DFT results

According to r2SCAN+rVV10, BiCoHf (Pmma, orthorhombic) has a calculated band gap of 0.00 eV. According to HSE06+D3, bertrandite (Be4Si2O9H2) has a calculated band gap of 8.02 eV.